Simulation summary

According to AMSET in r2SCAN with spin-orbit coupling, CaSiAsBr3 in P3m1, #156 (temperature: 300, carriers: holes, doping: 19) has a Seebeck coefficient with 10¹⁹ holes per cm³ at 300 K by AMSET of 285 μV/K.